Computed values

At the r2SCAN+U level, Sr3Fe2TiO9 [P4/mmm] shows a real part ε$_{1}$ of the complex permittivity for 633 nm light of 4.0 and an ε$_{2}$ at 633 nm of 2.8.

At the r2SCAN+rVV10 level, CsRb2AuO [P4/mmm] shows a N(E$_{F}$) including spin-orbit coupling of 0.16 per eV per atom.

In experiments on unstrained Li2PbGeS4 (tetragonal, I-42m), the band gap is 2.41 eV. At the DFT-LDA level, Li$_{2}$PbGeS$_{4}$ [I-42m, tetragonal] (+2.4% uniaxial strain along [001]) shows a calculated energy band gap of 2.04 eV.

According to r2SCAN + SOC, conduction electrons in SrHgO$_{2}$ [R-3m, rhombohedral] has a maximum S²σ/τ at 300 K of 15 ×10¹⁰ W/(m K² s), a maximum S²σ/τ at 600 K of 42 ×10¹⁰ W/(m K² s) and a maximum S²σ/τ at 900 K of 64 ×10¹⁰ W/(m K² s).

According to PBEsol+DMFT, VW$_{2}$S$_{4}$ [C2/m, monoclinic] has a largest paramagnetic-state d-shell local moment at long times of 2.802 Bohr magnetons and a largest instantaneous d-electron local moment of 3.018 Bohr magnetons.

At the DD-RSH-CAM level, O-site Cl (Cl$_\text{O}$) in orthorhombic BTO (site 4e at 0.5 0.24 0.27) (remark: further charges may be stable; By its imaginary polar vibration the perfect crystal would distort at 0 K, and these numbers are for the undistorted form) shows a trap level E$_{t}$ − E$_{v}$ (+1/0) of 3.50 eV.

At the HSE level, the H-vacancy pair (H$_\text{i}$–V$_\text{Mo}$) in 2H-molybdenum disulphide [P6$_{3}$/mmc, hexagonal] (remark: shallow levels aren't counted) shows a highest charge state in which the defect is stable of 0 e.

At the r2SCAN+rVV10 level, Ra$_{3}$GaN$_{3}$ [P6$_{3}$/m, hexagonal] shows an enthalpy of formation of -0.58 eV per atom.